When spinel Ni<sub>2</sub>ZnO<sub>4</sub> is calculated with DFT (LDA), the unit cell volume (Z = 8) is 526.7 Å³. When ilmenite cadmium titanate [R-3] is calculated with DFT (PBEsol), the unit cell volume (hexagonal axes, Z = 6) is 353.3 Å³. We ran DFT (r2SCAN) on rubidium thallium oxide (RbTlO<sub>2</sub>) [R-3m] and found that its unit cell volume (hexagonal axes, Z = 3) is 201.7 Å³ and its volume per atom is 16.81 Å³. We ran DFT (LDA) on ZnCd<sub>3</sub>STe<sub>3</sub> [Amm2] and found that its unit cell volume is 471.6 Å³ and its number of formula units Z is 2. When SnSeTe [P-3m1] is calculated with r2SCAN+rVV10, the unit cell volume is 174.1 Å³ and the number of atoms in the cell is 6. We ran DFT (r2SCAN) on Sc<sub>6</sub>SiS<sub>4</sub> [C2/m] and found that its unit cell volume is 425.3 Å³ and its number of formula units Z is 2. When gadolinium manganese hydride (GdMn<sub>2</sub>H<sub>6</sub>) [F-43m] is calculated with DFT (r2SCAN), the unit cell volume is 300.2 Å³ and the number of atoms in the cell is 36. When ordered HgS<sub>0.25</sub>Se<sub>0.25</sub>Te<sub>0.5</sub> [Amm2] is calculated with DFT (LDA), the unit cell volume (16 atoms) is 479.3 Å³ and the volume per atom is 29.96 Å³. When AlH<sub>2</sub>F [P4/mmm] is calculated with DFT (r2SCAN), the unit cell volume (Z = 1) is 40.93 Å³ and the volume per atom is 10.23 Å³. We ran DFT (r2SCAN) on potassium hafnium titanium sulfide (K<sub>4</sub>Hf<sub>3</sub>TiS<sub>8</sub>) [R-3m] and found that its unit cell volume (hexagonal axes) is 1039 Å³ and its number of formula units Z is 3. When HgNa<sub>2</sub>SiTe<sub>4</sub> [I-4] is calculated with r2SCAN+rVV10, the unit cell volume (16 atoms) is 551.4 Å³. We ran r2SCAN+rVV10 on ordered GeTe<sub>0.5</sub>Se<sub>0.5</sub> [R3m] and found that its unit cell volume (hexagonal axes, 12 atoms) is 312.5 Å³. We ran r2SCAN+D3(BJ) on ordered K<sub>1.5</sub>Na<sub>0.5</sub>Te<sub>2</sub>O<sub>5</sub> [Pm] and found that its unit cell volume is 365.0 Å³ and its number of atoms in the cell is 18. When TlCO3 [R-3] is calculated with DFT (r2SCAN), the unit cell volume (hexagonal axes, Z = 6) is 440.1 Å³. When calcium magnesium sulfide (CaMgS<sub>2</sub>) [Cmcm] is calculated with revTPSS, the unit cell volume (16 atoms) is 357.9 Å³. We ran DFT (PBE) on LaBiLu2O6 [Pm] and found that its unit cell volume is 147.8 Å³ and its number of formula units Z is 1.